compound  space group  system  functional  remark  result  experimental value
Pd(100)|MgO|NiO|MgO at +2% strain  -  -  VASP (PBE+U)  -  work function 3.30 eV; E_ordering 69.0 meV; work per unit area to separate the interface into two free surfaces 0.726 J m⁻²  -
Sr₈NaN₄I₅  #164  -  r²SCAN  -  net magnetization 0.00 μ_B/atom  -
rubidium niobate  #87  -  r²SCAN  -  E_f -2.54 eV/atom  -
chromium niobate  #65  -  r²SCAN  -  ρ_calc 5.34 g/cm^3; crystal binding energy relative to isolated atoms 6.23 eV/atom  -
Ni₄Sb  #87  double counting: fixed, kelvin: 600  PBEsol+DMFT at 600 K with a fixed double counting, paramagnetic  -  DMFT bandgap Eg in the PM phase 0.0 eV; correlation-induced mass enhancement calculated with DMFT 1.6; Sommerfeld coefficient γ per formula unit from DMFT 14.5 mJ/(mol K²); maximum persistent local magnetic moment along one axis in the paramagnetic state (DMFT) 0.1 Bohr magnetons; largest equal-time local moment ⟨m_z²⟩^(1/2) from dynamical mean-field theory (DMFT) 0.98 Bohr magnetons  -
PbBa₇Cl₁₆  #225  -  r2SCAN+rVV10  -  maximum zone-center phonon frequency without the nonanalytic correction 198 cm-1; frequency of the most intense Raman mode in the 120–400 cm⁻¹ range 172 cm-1; absolute Raman efficiency of the dominant line in the 120–400 cm⁻¹ window 172.3 10⁻⁹ per cm and steradian; total Raman efficiency S_tot in the 120–400 cm⁻¹ window without LO lines 207.3 10⁻⁹ per cm and steradian; Raman area ratio A_peak/A_total (strongest peak within 120–400 cm⁻¹ over full spectrum) 79 %  -
CdBiO₂Cl  #11  -  GGA-PBE  -  computed band gap Eg 2.82 eV  -
Hf5BeTe2  I4/mcm  -  r2SCAN+rVV10  -  ρ_calc 12.19 g/cm^3; energy above the convex hull of competing phases 34 meV/atom; crystal binding energy relative to isolated atoms 5.74 eV/atom; N(EF) 0.47 per eV per atom  -
GeSc₂Te₄  -  2D slab  SCAN  -  computed minimum vertical band gap 1.260 eV  -
fluorite-type strontium chloride  #225  biaxially strained by +3% in the (001) plane  GGA-PBEsol  -  ρ_calc 3.066 g/cm^3; mean nearest-neighbour distance 3.034 Å; smallest first-neighbour distance of chlorine 3.034 Å; longest Cl–neighbour distance in the first coordination sphere 3.034 Å; strain perpendicular to the (001) plane -1.561 %  unstrained SrCl2 (fluorite, Fm-3m): density 3.052 g/cm³ (300 K, X-ray density)
CuNi₂Mn  #123  -  r²SCAN  -  net magnetization 1.19 μ_B/atom  -
LiSb₂Te  #123  -  r2SCAN+rVV10  -  minimum plasma frequency over polarization directions 8.35 eV; solar absorptance of a flat surface 5 %; localised surface plasmon Q factor (−ε1/ε2) for 300 nm light 2.87  -
VRb₂NF₅  #139  -  r2SCAN+U  -  computed direct band gap 1.53 eV  -
DyAuSn  F-43m  -  r²SCAN  -  modulus of rigidity (G) 47 GPa; Young's modulus (Y) 121 GPa  -
tungsten  #229  -  GGA-PBE  -  bulk modulus B0 305 GPa  bulk modulus 323.2 GPa (bcc)
NiAgCu2  P4/mmm  -  r²SCAN  without LO-TO splitting  maximum zone-center phonon frequency (no LO-TO splitting) 240 cm-1  -
PbFCl-type barium hydride chloride  -  -  r²SCAN  -  maximum zone-center phonon frequency without the nonanalytic correction 894 cm-1; position of the strongest IR band 722 cm-1; strongest IR peak intensity normalized to the sum of all IR intensities 66 %; IR intensity of the strongest mode 2161 km/mol per formula unit; volume-normalised total infrared band strength 47.02 km/mol per Å³  -
alpha-tantalum metal  -  biaxially strained by +3% in the (001) plane  GGA-PBEsol  -  ρ(300 K) 15.3 micro-ohm cm  unstrained Ta (Im-3m): resistivity 12.5 μΩ cm
Ga₂TeSe  #160  2D slab, 1L  rVV10  -  cleavage energy 0.33 J m⁻²  -
RaNaF₃  #221  -  r2SCAN+rVV10  -  frequency of the softest optical mode at the Brillouin-zone center 69 cm-1; ω_max(Γ) with LO–TO splitting 494 cm-1; mean polar phonon frequency 71 cm-1  -
Co8RuS8  Fm-3m  -  r²SCAN  -  net magnetization 0.00 μ_B/atom  -
Co₂Sr₂O₅  #26  -  r2SCAN+U  -  computed direct band gap 1.43 eV  -
ZnSiN2  P3m1  -  PBEsol+U  doubtful  orientationally averaged electronic relative permittivity εr,∞ 5.440; n∞ (orientational average) 2.332  ZnSiN2 (Pna21): refractive index 2.18 (film, at 676.4 nm, in the basal plane, TM guided mode, assumed to be n_y)
Ni₂Pa₃  #148  -  r²SCAN  -  ρ_calc 13.65 g/cm^3; energy above the convex hull of competing phases 75 meV/atom; crystal binding energy relative to isolated atoms 5.87 eV/atom; N(EF) 1.28 per eV per atom  -